Calculated properties

r²SCAN predicts that O6PdSr4 (space group R-3c) (at a temperature of 600 K) has a lattice thermal conductivity (a) of 1.9 W/(m K), a lattice thermal conductivity (b) of 1.9 W/(m K) and a lattice thermal conductivity (c) of 2.4 W/(m K).
PBEsol+DMFT at 600 K predicts that Tl2Fe(SO4)2·6H2O (space group P21/c) has a magnetic ions' share of the states at the poorer edge of that gap of 0.00 %.
r²SCAN+rVV10 gives PtSe2TeY4 (space group P2/m) an interband ε2 (3 eV) of 4.9 and an interband ε2 (5 eV) of 8.8.
r²SCAN gives MgPt6Al5 (space group C2/m) an elastic constant (C11) of 312 GPa, an elastic constant (C12) of 154 GPa, an elastic constant (C13) of 137 GPa, an elastic constant (C22) of 226 GPa, an elastic constant (C23) of 163 GPa and an elastic constant (C33) of 244 GPa.
r²SCAN gives GeMoPt2Si2 (space group Pmc21) an interband ε2 (3 eV) of 17 and an interband ε2 (5 eV) of 14.
PBEsol gives Ga4TiO8 (space group C2/m) (+4.5% shear strain between [001] and [010]) a calculated smallest direct gap of 2.515 eV.
r²SCAN+rVV10 predicts that Bi2HfPdSe6 (space group P21/m) has a formation energy of -0.70 eV/atom.
r²SCAN gives Sr2AgAu3Ga4 (space group P-4m2) a shear modulus of 25.9 GPa, a Young's modulus of 69.6 GPa, a Poisson ratio of 0.34, a density of 8.94 g/cm³, a hydrostatic bulk modulus of 74.3 GPa and a universal anisotropy index of 0.63.